Simulation summary

In3Mg4 (#71) by r²SCAN → resistivity–mean free path product along the worst axis 11.1 ×10⁻¹⁶ Ω m²
AlMn (#221), under biaxial strain of +1.6% in the (110) plane, other dimensions fixed by HSE06 → computed energy gap 0.00 eV
Ga2TlCsI8 (#147) by r2SCAN+rVV10 → Cs 5p electron count per atom (filled states) 6.0, DOS-weighted average of E − E_VBM over occupied Cs 5p states -7.62 eV, Tl 6s electron count per atom (filled states) 2.0, DOS-weighted average of E − E_VBM over occupied Tl 6s states -3.76 eV, Tl 6p electron count per atom (filled states) 1.0, Ga 4s electron count per atom (filled states) 1.1
ZrSrSb (#129) by r2SCAN+rVV10 → Zr quadrupolar coupling magnitude 13.3 MHz, Zr NQR frequency ν_NQR (highest line) 3.99 MHz, principal component of the electric field gradient at the antimony site 4.13 ×10²¹ V/m², η of the EFG at Sb 0.00, Sb quadrupolar coupling magnitude 54.3 MHz, Sb NQR frequency ν_NQR (highest line) 16.3 MHz
AlZnON (#29), p-type carriers by HSE06 with spin–orbit coupling → thermoelectric power (TEP) at 300 K with doping of 1e+18 per cubic centimetre 684 μV K⁻¹, thermoelectric power (TEP) at 300 K with doping of 1e+19 per cubic centimetre 486 μV K⁻¹, thermoelectric power (TEP) at 300 K with doping of 1e+20 per cubic centimetre 290 μV K⁻¹, thermoelectric power (TEP) at 300 K with doping of 1e+21 per cubic centimetre 108 μV K⁻¹
Cr3NiMg2S8 (#166), at T = 300 K by r²SCAN → frequency below which phonons contribute 50% of κL in 100 nm grains 76 cm-1, frequency below which phonons contribute 90% of κL in 100 nm grains 212 cm-1
Ni2LaAsN (#63) by r²SCAN → electron-phonon coupling strength 0.33, partial λ of the lowest three phonon branches relative to λ_tot 12 %, superconducting critical temperature Tc 0.00 K, superconducting critical temperature Tc (anisotropic calculation) 0.00 K, electronic specific heat coefficient γ including electron-phonon enhancement 11 mJ/(K² mol of formula units), N(EF) for both spins 0.72 per eV per atom
PuPdOTe2 (#129) by r²SCAN → E_f -1.63 eV atom⁻¹